DFT results

| compound | symmetry | method | energy above hull [meV/atom] | cohesive energy [eV/atom] | states at Fermi level [per eV per atom] | unenhanced Sommerfeld coefficient [mJ/(mol K²)] | density [g/cm³] |
|---|---|---|---|---|---|---|---|
| Zr4CuSi4 | C2/m, no. 12 | r²SCAN | 0.0 | 5.93 | 0.36 | 7.74 | 5.89 |
| A-site-ordered perovskite SrCu3Ru4O12 | - | r²SCAN | 0.0 | 4.92 | 0.31 | 14.6 | 7.04 |